Calculated properties

According to r2SCAN+rVV10, MnP2S6 [C2] has a net moment of 0.0 μB per atom.
At the PBEsol level, YTiSi [P4/nmm] shows a net moment of 0.0 μB per atom.
At the r²SCAN level, Pd4B [Pm] shows a net moment of 0.0 μB per atom.
According to LDA, V2CrCo [P4/mmm] has a net moment of 0.2 μB per atom.